* Ca1 O12 S3 Zr1 (#161): hybrid DFT (HSE06) high-frequency dielectric constant 2.38, index of refraction (n) 1.54, Δn 0.005, normal-incidence reflectivity from ε∞ 0.045, electronic part of the polarisability (αel) 20.7 Å³ per formula unit
* Cr1 Pt2 Ru1 (#123): DFT (r2SCAN) avg. Bader vol. (Cr) 9.4 Å3, avg. Bader vol. (Ru) 14.3 Å3, avg. Bader vol. (Pt) 16.7 Å3
* α-quartz GeO₂, F at the O position adjacent to a vacancy on the O sublattice: hybrid DFT (HSE06) (remark: F_O–v_O(+3) may not be converged; shallow levels aren't counted) highest stable q 3 e
* Ba1 O8 Pt1 S2 (#12): DFT (r2SCAN) n(Ba 5p) per atom summed over filled states 6.0, centre of gravity of the occupied Ba 5p states with respect to the top of the valence band -11.86 eV, n(Pt 5d) per atom summed over filled states 8.4, centre of gravity of the occupied Pt 5d states with respect to the top of the valence band -1.35 eV, n(S 3p) per atom summed over filled states 1.2, centre of gravity of the occupied S 3p states with respect to the top of the valence band -7.78 eV
* Ag2 Ba1 Ge1 S3 Se1 (#8): r2SCAN+SOC valence-band spin splitting 0.00 meV, valence-band spin-splitting coefficient α 0.09 eV Å, conduction-electron spin splitting 0.00 meV, spin-splitting strength α in the conduction band 0.07 eV Å
* RbBiSiS4 (P21/c), (001) surface, ending in Rb over S, from the bulk band edges: r2SCAN+rVV10 surface ionization potential (IP) 4.16 eV
* Ag1 F6 Rb2 Rh1 (#225): PBEsol+DMFT largest local d moment surviving at long times in the paramagnet 0.013 Bohr magnetons, maximum instantaneous local moment of a d shell 0.812 Bohr magnetons
* Ag2 Cd1 Ga2 S8 Zn3 (#1): DD-r2SCANH with spin-orbit coupling calculated bandgap 3.18 eV
* Pd5AgSb (P4/mmm): DFT (r2SCAN) avg. Bader vol. (Pd) 17.2 Å3, avg. Bader vol. (Ag) 15.5 Å3, avg. Bader vol. (Sb) 17.6 Å3
* Cd1 Ge1 Hf1 O5 (#15): DFT (r2SCAN) avg. Bader vol. (Cd) 15.7 Å3, avg. Bader vol. (Hf) 9.8 Å3, avg. Bader vol. (Ge) 7.8 Å3, avg. Bader vol. (O) 14.4 Å3
* Ba1 O4 Si1 Zn1 (#8): DFT (r2SCAN) Si–O nearest-neighbor distance 1.63 angstrom, Zn–O nearest-neighbor distance 1.92 angstrom, Ba–O nearest-neighbor distance 2.59 angstrom
* BaHfSeS2 (P4/mmm): r2SCAN+rVV10 absolute value of eQV_zz/h at the hafnium nucleus 1029 MHz, Hf NQR frequency ν_NQR (highest line) 221 MHz, selenium electric field gradient (Vzz) 4.82 ×10²¹ V/m², Se quadrupolar asymmetry parameter ηQ 0.00, sulfur electric field gradient (Vzz) -1.35 ×10²¹ V/m², S quadrupolar asymmetry parameter ηQ 0.37
* La2CuTiO6 (P21/m): hybrid DFT (HSE06) average volume per atom 12.3 Å³/atom
* Zr4AuGaC2 (P-6m2): DFT (r2SCAN) absorption cross section per unit volume of a small sphere in water from 400 to 700 nm 15 μm²/μm³, absorption cross section per unit volume of a small sphere in water from 700 to 1350 nm 6.8 μm²/μm³
* Ag1 Cr4 Ga1 Se8 (#216): DFT (r2SCAN) shear modulus G 30.3 GPa, modulus of elasticity in tension 80.0 GPa, Poisson's ratio 0.32, D_calc 5.60 g/cm^3, bulk modulus B 74.3 GPa, AU 0.27
* Ba4CaS5 (R-3m): r2SCAN+rVV10 calcium electric field gradient (Vzz) 1.22 ×10²¹ V/m², Ca quadrupolar asymmetry parameter ηQ 0.00, absolute value of eQV_zz/h at the calcium nucleus 1.20 MHz, Ca NQR frequency ν_NQR (highest line) 0.258 MHz
* K2LiInP2 (Ibam): r2SCAN+SOC valence-band spin splitting 0.00 meV, valence-band spin-splitting coefficient α 0.00 eV Å, conduction-electron spin splitting 0.00 meV, spin-splitting strength α in the conduction band 0.00 eV Å
* O6 Pt1 Sr1 Te1 (#149), absolute temperature 600 K: DFT (r2SCAN) lattice thermal conductivity along the a axis within a single 100 nm grain 4.8 W m⁻¹ K⁻¹, b-axis lattice thermal conductivity of a single 100 nm grain 4.8 W m⁻¹ K⁻¹, intragrain lattice thermal conductivity along c for a grain size of 100 nm 1.7 W m⁻¹ K⁻¹
* Ba2 Ca3 Mg6 Sr1 (#12): optB88-vdW (remark: doubtful: it includes the strain energy of another functional's geometry) ΔH_mix relative to BaCaMg₂ (P4/mmm) and SrCaMg₂ (P4/mmm) 0.989 meV per atom
* Mn1 Nb2 O6 (#60): DFT (r2SCAN) D_calc 5.32 g/cm^3, energy relative to the most stable decomposition products -58 meV per atom, cohesion energy 6.44 eV/atom; vs measured: density = 5.28 g/cm³ (manganocolumbite)
* Ba4Pd2Bi5 (P2/m): r2SCAN+rVV10 interband contribution to ε2 at 0.5 eV 45, interband contribution to ε2 at 0.75 eV 27, interband contribution to ε2 at 1 eV 23, interband contribution to ε2 at 1.25 eV 17, interband contribution to ε2 at 1.5 eV 14, interband contribution to ε2 at 2 eV 11
* Co6 La12 Zn1 (#204): DFT (r2SCAN) avg. Bader vol. (La) 28.5 Å3, avg. Bader vol. (Co) 22.1 Å3, avg. Bader vol. (Zn) 39.1 Å3
* In2 Sn7 (#162): DFT (r2SCAN) position of the reflectivity dip 740 nm, R at the reflectance dip 83 %
* TiMo2C2 (P-3m1): anisotropic Eliashberg theory in r2SCAN anisotropic Eliashberg Tc (r2SCAN) 1.2 K
* Ba2 Ca1 S4 Sr1 (#65): DFT (r2SCAN) average ε∞ 4.422, long-wavelength refractive index n∞ averaged over polarisation directions 2.103
* Ag3 Cu1 Sr4 Zn2 (#8), under biaxial strain of +2% in the (001) plane: DFT (r2SCAN) first-shell Sr bond distance (max.) 4.076 angstrom, out-of-plane strain normal to (001) -1.081 %
* Al4 Pd5 Ta1 (#123): DFT (r2SCAN) absorption cross section per unit volume of a small sphere in water from 400 to 700 nm 29 μm²/μm³, absorption cross section per unit volume of a small sphere in water from 700 to 1350 nm 3.9 μm²/μm³
* F5 Ge1 Hg1 (#2): r2SCAN+rVV10 hole effective mass mh* at 15° from the (100) normal 2.5 m0, effective hole mass along a direction 15 degrees from the crystallographic b axis 4.2 m0, hole eff. mass (8° from ab-plane normal) 24 m0
* (101̄4)-oriented Cd1 Hg1 Te2 surface (#160), top layer a half layer of HgCd, then 2 Te, from the bulk band edges: r2SCAN+rVV10 surface ionization potential (IP) 5.08 eV
* L12 Mn₃Ge (#221): PET-OMat-S (machine-learned potential) lowest optical-branch frequency at the BZ center (negative for an imaginary mode) 200.1 cm^-1
* Mg1 S1 Se7 Zn7 (#156): DFT-PBEsol directional harmonic mean hole mass ⟨1/mh*⟩⁻¹ 0.336 m0, Hill-averaged shear modulus GH 25.60 GPa, E_Hill 67.68 GPa, C11 100.2 GPa, C12 48.28 GPa
* F6 Mn1 Sr1 Zn1 (#149): r2SCAN+U fluorine electric field gradient (Vzz) -4.72 ×10²¹ V/m², F quadrupolar asymmetry parameter ηQ 0.58